DFT results

Ga7 Li1 Sr2 (011) surface in C222
functional: DFT-r2SCAN
remark: on (011), next to Li and Sr
activation barrier E<sub>a</sub> for dissociative adsorption of H<sub>2</sub>(g) calculated with the r2SCAN functional: 0.401 eV
H<sub>2</sub> dissociation barrier relative to the adsorbed molecule at the r2SCAN level: 0.49 eV
r2SCAN transition-state energy for H<sub>2</sub> dissociation: 0.40 eV

Ag2 Ge1 Hg1 S2 Te2 (100) surface in C2
functional: DFT-r2SCAN
remark: on (100), next to Ag and S
activation barrier E<sub>a</sub> for dissociative adsorption of H<sub>2</sub>(g) calculated with the r2SCAN functional: 1.385 eV
E<sub>ads</sub>(dissociated H<sub>2</sub>, adjacent fragments, r2SCAN): 1.23 eV
r2SCAN transition-state energy for H<sub>2</sub> dissociation: 1.39 eV